First-principles data

| compound | symmetry | system | method | remark | result |
|---|---|---|---|---|---|
| PuHICl | No. 160 | - | r2SCAN+rVV10 | - | hull distance 4 meV per atom; cohesive energy E_c 3.75 eV/atom; volumetric mass density 6.96 g/cc; formation enthalpy with spin-orbit coupling -1.525 eV/atom |
| Al2Cu4Zr | No. 11 | - | DFT-r2SCAN | - | real part of the dielectric constant at a wavelength of 633 nm -1.5; imaginary part of the relative permittivity at 633 nm 19 |
| ZrSiSe | No. 129 | - | DFT-PBEsol | - | formation enthalpy -1.2 eV/atom |
| BaCo2As2O8 | No. 148 | V_Co^{0}, Co-rich | r2SCAN+U | - | Δμ_tot -1 μ_B |
| melt-quenched amorphous antimony-tellurium (18 at.% Sb and 82 at.% Te) | - | - | DFT-HSE06 | a learned potential made the glass | calculated energy gap excluding band tails 1.102 eV |
| TiAl2MnO6 | No. 146 | - | DFT-HSE06 | - | calculated E_gap 3.5 eV |
| ScZr2Rh3 | P4/mmm | - | DFT-r2SCAN | - | bulk modulus B_0 160 GPa |
| ZnHgF5 | No. 15 | - | DFT-r2SCAN | - | small-sphere absorption in water over the 400–700 nm range 23 μm²/μm³; small-sphere absorption in water over the 700–1350 nm range 18 μm²/μm³ |
| Bi2GeS5 | Pbca | - | r2SCAN+rVV10 | - | volumetric mass density 5.56 g/cc; E_compound − E_competing phases 41 meV per atom; cohesive energy E_c 3.46 eV/atom |
| Ba2ScMg2Bi4 | C2/m | - | r2SCAN+rVV10 | - | Bi 6p electron count per atom (filled states) 4.5; DOS-weighted average of E − E_F over occupied Bi 6p states -1.98 eV |
| Zn7Ba2F18 | No. 2 | - | DFT-r2SCAN | - | highest longitudinal-optic (LO) polar mode frequency 525 1/cm |
| cubic ZrN(100)/tetragonal WSi2(001) junction | - | - | r2SCAN+rVV10 | - | ideal work of separation 3.13 J/m²; shortest interatomic distance across the interface 1.83 angstrom; work function of ZrN minus that of WSi2 -2.43 eV |
| ScSr3As3 | No. 62 | - | r2SCAN+rVV10 | - | B/G ratio 1.76; longitudinal wave velocity 4.22 km/s; transverse wave speed c_T 2.40 km/s; average acoustic velocity 2.66 km/s; θ_Debye 257 K; glass limit of κ_lat 0.53 W/m-K |
| AlGaY2C | No. 123 | - | DFT-r2SCAN | - | V_zz(C) 1.59 ×10²¹ V/m²; carbon electric field gradient (EFG) asymmetry parameter 0.00 |
| Pu3PaCs3Se8 | No. 166 | - | r2SCAN+rVV10 | - | Pu 5f electron count per atom (filled states) 5.3; centroid of the occupied Pu 5f PDOS (E_VBM = 0) -1.15 eV; Se 4p electron count per atom (filled states) 4.6; centroid of the occupied Se 4p PDOS (E_VBM = 0) -2.95 eV |
| ortho-II Cu6Y2Ba4O13 | - | - | DFT-r2SCAN | - | Ba RMS displacement per axis at 298 K 0.082 angstrom; Y RMS displacement per axis at 298 K 0.070 angstrom; Cu RMS displacement per axis at 298 K 0.079 angstrom; O RMS displacement per axis at 298 K 0.094 angstrom |
| Ga2Ru2La3 | No. 11 | - | DFT-r2SCAN | - | rigidity modulus 22 GPa; E 60 GPa |
| Ru2Bi5O12 | No. 12 | - | DFT-r2SCAN | - | volumetric mass density 8.73 g/cc; E_compound − E_competing phases 22 meV per atom; cohesive energy E_c 4.29 eV/atom |
| PtPd3O2Cl4 | No. 12 | - | DFT-PBEsol | - | mean atomic volume 20 Å^3/atom |
| C6H17GeN3S3 | No. 2 | - | r2SCAN+rVV10 shifted to the HSE06 gap | - | E_onset (direct absorption, α = 1/μm) 4.22 eV; calculated absorption onset relative to the band gap 0.15 eV; E_onset (direct absorption, α = 10/μm) 4.80 eV; 589 nm absorption coefficient due to k-conserving transitions 0.00 per μm; ideal solar conversion efficiency of a 0.5 micron thick PV cell without phonon-assisted absorption 0.0 % |
| ZrHfO4 | No. 7 | Mg_Hf-Ti_Hf pair, ordered alloy structure | DFT-HSE06 | the host may rearrange around Mg_Hf–Ti_Hf(+1) | total magnetic moment in charge state +1 1 μ_B |
| MgS2O7 | No. 2 | - | DFT-r2SCAN | - | total magnetic moment per atom 0.0 μB/atom |
| Fe3B2O6 | No. 58 | - | DFT-r2SCAN | - | rigidity modulus 45 GPa; E 123 GPa |
| Zr6NiBr15 | No. 229 | - | r2SCAN+rVV10 | - | Ni atomic magnetic moment μ(Ni) 0.34 μ_B; Zr atomic magnetic moment μ(Zr) 0.06 μ_B |